Computed values

formula	symmetry	method	computed band gap [eV]
Ca2Au6In	Fm-3m	MS2	0.00